DFT results

DFT-PBEsol gives Li3Ti4O8 in P-4m2 (wavelength: 555, thickness: 200) a CIELAB red–green component of 26, a b* color value (+ yellow, − blue) of -2, a C* (CIE L*C*h) of 26, an α_sol (flat surface) of 55 %, a luminous transmittance in daylight (200 nm film) of 10 % and a width of the photon-energy interval showing hyperbolic behaviour of 0.64 eV.